First-principles data

- Ta2VB2 (No. 127): DFT (r2SCAN) conventional cell volume (Z = 2) 116.3 Å³
- YSiGeNbO8 (No. 119): MACE-MPA-0 (machine-learned potential) cell volume V 286.8 Å³, number of formula units Z 2
- Rh2Pt (Immm): DFT (PBEsol) volume of the conventional unit cell (Z = 2) 84.01 Å³
- HfFe2Al (No. 225): DFT (PBEsol) unit cell volume (Z = 4) 210.0 Å³, volume per atom 13.12 Å³
- Al2TeSe4 (No. 87): r2SCAN+rVV10 cell volume V 362.2 Å³, number of formula units Z 2
- BiBrF2 (No. 11): r2SCAN+rVV10 unit cell volume (Z = 2) 169.4 Å³
- RbGe2AsBr2 (No. 187): DFT (r2SCAN) unit cell volume (6 atoms) 169.9 Å³
- MoReS4 (P-6m2): optB88-vdW cell volume V (Z = 1) 110.1 Å³
- YGe (Cmcm): DFT (r2SCAN) cell volume V (Z = 8) 365.6 Å³
- Mg2Cd2SeS3 (P1): optPBE-vdW cell volume 196.9 Å³, number of formula units Z 1
- Pb2CdSn2S5 (R-3m): r2SCAN+SOC unit-cell volume (hexagonal axes, 30 atoms) 732.7 Å³, volume per atom 24.42 Å³
- Ti3NbSn2C2 (No. 156): DFT (r2SCAN) unit-cell volume (8 atoms) 120.6 Å³
- Ta8VMo3 (No. 107): HISS conventional cell volume 406.2 Å³, number of atoms in the cell 24
- ordered In0.5Al0.5P0.25Sb0.75 (No. 115): GAM cell volume (8 atoms) 251.1 Å³, volume per atom 31.38 Å³
- ferric oxide (No. 163): r2SCAN+U cell volume V (20 atoms) 205.2 Å³
- BaSrZr2O6 (R3m): DFT (PBEsol) conventional cell volume (hexagonal axes) 431.6 Å³, number of atoms in the cell 30
- ZrVH4 (No. 123): DFT (r2SCAN) cell volume 47.40 Å³, number of formula units Z 1
- AuCu3Sn2Bi2 (No. 156): PET-OMat-S (machine-learned potential) volume of the conventional unit cell (8 atoms) 174.0 Å³, volume per atom 21.75 Å³
- IrGa (No. 62): PET-OMat-S (machine-learned potential) unit-cell volume 122.0 Å³, number of atoms in the cell 8
- Pb2YAlS5 (No. 36): DFT (r2SCAN) volume of the conventional unit cell 879.1 Å³, number of formula units Z 4
- ordered Hf0.5Ti1.5C (No. 6): N12 volume of the conventional unit cell (6 atoms) 80.94 Å³
- CuAgSi2N2O2 (No. 6): hybrid DFT (HSE06) volume of the conventional unit cell (Z = 1) 104.9 Å³
- SnCo3Ge2 (No. 191): DFT (PBEsol) unit-cell volume 84.97 Å³, number of formula units Z 1
- ruthenium dioxide (No. 205): DFT (PBEsol) unit-cell volume 111.7 Å³, number of atoms in the cell 12